HgPtCl₅ (mercury platinum chloride) (C2/c) by r2SCAN+rVV10 → real part of the relative permittivity at 633 nm 4.8, imaginary part of the relative permittivity at 633 nm 0.74
BaZnTe₂O₇ (Ama2) by r2SCAN → electron Fröhlich coupling constant 3.84, conduction-band polaron binding energy 205 meV, Fröhlich coupling constant α for holes 4.61, E_b (hole polaron) 243 meV, mean longitudinal optical phonon energy 50 meV
Y₂Pt₃AgGe₄ (yttrium platinum silver germanide) (P4̄m2) by r2SCAN → ε″ (interband, 3 eV) 11, ε″ (interband, 5 eV) 7.6
B8 MgTe, (101̄2) surface plane, terminated by Te over 2 Mg by r2SCAN+rVV10 → displacement of surface tellurium atoms away from the middle of the slab 0.06 Å
SrSnO3/LaScO3 on LaScO3(001) by a dielectric-dependent hybrid with spin–orbit coupling (remark: this method failed a lab check: barrier for electrons) → conduction band offset E_c(LaScO₃) − E_c(SrSnO₃) 2.504 eV
Ca₃Au₇Ge₄ (calcium gold germanide) (Imm2) by r2SCAN → B_0 89 GPa
In₃Ga₄P₆As (R3m) by r2SCAN → formation energy -0.41 eV atom⁻¹
CdGaAlTe4 (I-4) by the RPA on the bulk modulus (on r2SCAN's orbitals) → RPA bulk modulus 33.9 GPa